Calculated properties

We ran r2SCAN+rVV10 on NbAu2(10-10) [P6/mmm] grown on dinickel silicide (101) [Pnma] and found that its work of separation is 4.43 J/m², its shortest distance across is 2.34 Å and its contact potential is -0.94 eV. We ran r²SCAN on ZnPd2 (space group Pnma) and found that its mean on site force constant (Pd) is 131 N/m and its mean on site force constant (Zn) is 110 N/m. We ran r²SCAN on UNF (space group P4/nmm) and found that its electron density of states mass is 11 m_e, its effective density of conduction states at 300 K is 9.1e+20 per cm³, its distance to the next conduction band of its spin is 0.00 eV, its hole mass is 19 m_e, its hole density of states mass is 27 m_e and its effective density of valence states at 300 K is 3.5e+21 per cm³. We ran r2SCAN+rVV10 on NbAg3Te4 (space group P-43m) and found that its gap slope with pressure is -23.5 meV/GPa, its calculated gap slope with log volume is 0.55 eV, its calculated least direct gap slope with log volume is 0.17 eV and its hydrostatic bulk modulus is 23.4 GPa. We ran r²SCAN on AlCrTi (space group Amm2) and found that its states at the Fermi level is 0.63 per eV per atom. When Al2GaInSb4 (space group P3m1) is calculated with PET-MAD-S 1.6 (machine-learned potential), the lowest optical phonon at the zone centre (negative if imaginary) is 34.83 cm⁻¹, the mean lattice thermal conductivity at 300 K is 14.99 W/(m K), the lattice thermal conductivity across the c axis at 300 K is 17.73 W/(m K), the lattice thermal conductivity along the c axis at 300 K is 9.518 W/(m K) and the mean lattice thermal conductivity at 300 K with a single isotope of each element is 15.21 W/(m K). When Li3TaSe2Te2 (space group Cmm2) (+0.75% uniaxial strain along [010]) is calculated with r²SCAN, the lowest optical phonon at the zone centre (negative if imaginary) is 40.69 cm⁻¹, the mean electronic relative permittivity is 3.636 and the long-wavelength refractive index (mean over directions) is 1.907. When C16H11NO2 (space group P-1) is calculated with r2SCAN+rVV10, the bulk modulus is 18 GPa. We ran r²SCAN on Hf2Nb9Tc (space group P4/mmm) and found that its shear modulus is 20 GPa and its Young's modulus is 58 GPa. When SrCdAsI (space group R-3m) is calculated with PET-OMat-S+D3(BJ) (machine-learned potential), the formation energy is -1.1 eV/atom. When Ni4TbSi (space group Cmmm) is calculated with r²SCAN, the resistivity rise at 300 K is 0.38 % per K, the resistivity at 77 K is 2.0 μΩ cm, the resistivity of 8nm wire along best of three axes at 300 K is 23 μΩ cm, the current weighted mean free path at 300 K is 8.0 nm, the Drude lifetime at 300 K is 16 fs and the electronic thermal conductivity by Wiedemann Franz at 300 K is 47 W/(m K). When IrLiGe2O6 (space group R3) is calculated with PBEsol (remark: without LO-TO splitting), the highest zone-center phonon is 644 cm-1. When Cu2Bi3Sb3O14 (space group C2/m) is calculated with r2SCAN+U, the calculated least direct gap is 1.05 eV and the calculated band gap with spin-orbit coupling is 1.00 eV. When the (11-21) facet of PdNiAs (space group P-62m) (top layer 2 As, then 2 Pd) is calculated with r²SCAN, the work function is 4.9 eV. We ran PET-OMat-S (machine-learned potential) on PtPdB (space group P2/m) and found that its volume is 13 Å³/atom. We ran r²SCAN on the 99Ru Mössbauer spectrum of RhRuLa4 (space group P2_1/c) and found that its isomer shift against Ru metal (Ru) is 0.41 mm/s, its quadrupole coupling (Ru) is 0.19 mm/s, its field gradient Vzz (Ru) is 2.51 ×10²¹ V/m² and its field gradient's asymmetry (Ru) is 0.41.